When BaTa2O6 in P4/mmm is calculated with a symmetry test for piezoelectricity, the magnitude of the longitudinal piezoelectric coefficient d_33 along c is 0.0 pC/N, the maximum thickness-extensional electromechanical coupling k_t² is 0.0 %, the maximum longitudinal piezoelectric strain coefficient is 0.0 pC/N, the maximum longitudinal piezoelectric stress coefficient is 0.00 C/m², the maximum effective transverse piezoelectric coefficient e31,f is 0.00 C/m² and the maximum longitudinal piezoelectric voltage coefficient is 0 mV m/N.
We ran r2SCAN, for one domain at 0 K on lithium niobate-type MgTiO3 and found that its magnitude of the longitudinal piezoelectric coefficient d_33 along c is 7.5 pC/N.
When Cs3ScGe3Cl12 in R3m is calculated with r2SCAN+rVV10, for one domain at 0 K, the magnitude of the longitudinal piezoelectric coefficient d_33 along c is 13.0 pC/N.
When Li2CaSiO4 in Pc is calculated with PBEsol, for one domain at 0 K, the magnitude of the longitudinal piezoelectric coefficient d_33 along c is 22.4 pC/N.
When Nd3CuSnS7 in P63 is calculated with r2SCAN, for one domain at 0 K, the magnitude of the longitudinal piezoelectric coefficient d_33 along c is 88.0 pC/N.
When TiVN3 in Cc is calculated with r2SCAN, for one domain at 0 K, the magnitude of the longitudinal piezoelectric coefficient d_33 along c is 0.1 pC/N.